Task: estimate the r²SCAN result for Al4BNP4 [No. 160].
Answer: unit-cell volume (hexagonal axes) 497.1 Å³ and number of atoms in the cell 30

Q: What does PBE give for Ni2PCl [No. 115]?
A: The unit-cell volume is 63.77 Å³ and the number of formula units Z is 1.

Task: estimate the rev-vdW-DF2 result for hexagonal graphite (C).
Answer: unit-cell volume (4 atoms) 34.83 Å³

Q: What does r²SCAN give for CdAl2SnO6 [P-6m2]?
A: The unit-cell volume (10 atoms) is 122.5 Å³ and the volume per atom is 12.25 Å³.

Task: estimate the vdW-DF-cx result for HfGaAl intermetallic [No. 129].
Answer: unit-cell volume 103.3 Å³, number of formula units Z 2 and volume per atom 17.21 Å³

Task: estimate the MACE-MPA-0 (machine-learned potential) result for LaRu2AsSi [I4mm].
Answer: unit-cell volume 182.8 Å³ and number of atoms in the cell 10

Q: What does r²SCAN give for Sc3Si5 [P-62m]?
A: The unit-cell volume (Z = 1) is 133.6 Å³ and the volume per atom is 16.70 Å³.

Q: What does r²SCAN give for Ti2Cr4Ga3C3 (titanium chromium gallium carbide) [No. 15]?
A: The unit-cell volume is 576.5 Å³, the number of atoms in the cell is 48 and the volume per atom is 12.01 Å³.

Task: estimate the r²SCAN result for Pt3InSn5 intermetallic [No. 15].
Answer: unit-cell volume 806.4 Å³, number of formula units Z 4 and volume per atom 22.40 Å³

Task: estimate the r²SCAN result for HoNiSn intermetallic [No. 62].
Answer: unit-cell volume (Z = 4) 238.3 Å³

Task: estimate the GFN1-xTB (tight binding) result for In5P2As2Sb [No. 44].
Answer: unit-cell volume 572.2 Å³ and number of formula units Z 2

Task: estimate the PBEsol result for SrPtWO6 [P312].
Answer: unit-cell volume 125.9 Å³ and number of atoms in the cell 9

Task: estimate the r²SCAN+SOC result for RbIn2IBr2 [No. 139].
Answer: unit-cell volume (12 atoms) 495.3 Å³

Q: What does LDA give for Tl2SnSTe2 [P3m1]?
A: The unit-cell volume (6 atoms) is 164.7 Å³.

Task: estimate the HSE06 result for Pb3ZnSTe3 [Amm2].
Answer: unit-cell volume 517.6 Å³ and number of formula units Z 2

Task: estimate the PBEsol result for RbNbI5Cl [P1].
Answer: unit-cell volume 302.1 Å³, number of formula units Z 1 and volume per atom 37.76 Å³

Task: estimate the r²SCAN+rVV10 result for Ti8Mo2CuNi [I4/mmm].
Answer: unit-cell volume (Z = 2) 368.1 Å³ and volume per atom 15.34 Å³

Task: estimate the optPBE-vdW result for TaPd2 intermetallic [No. 71].
Answer: unit-cell volume (Z = 2) 96.11 Å³

Task: estimate the PBEsol result for InGa2AlSb4 (indium gallium aluminum antimonide) [No. 160].
Answer: unit-cell volume (hexagonal axes) 724.4 Å³ and number of formula units Z 3

Task: estimate the PET-OMat-S (machine-learned potential) result for ZrTaSi (zirconium tantalum silicide) [No. 139].
Answer: unit-cell volume 219.3 Å³ and number of atoms in the cell 12

Q: What does r²SCAN give for Hf3ZrC2 [R-3m]?
A: The unit-cell volume (hexagonal axes) is 601.2 Å³ and the number of formula units Z is 6.

Q: What does PBEsol give for PdSeS [No. 29]?
A: The unit-cell volume is 236.6 Å³ and the number of formula units Z is 4.

Q: What does r²SCAN give for GdLuOsPt intermetallic [No. 216]?
A: The unit-cell volume is 317.8 Å³ and the number of formula units Z is 4.

Q: What does AM05 give for In5P3As2 [No. 160]?
A: The unit-cell volume (hexagonal axes, 30 atoms) is 799.3 Å³ and the volume per atom is 26.64 Å³.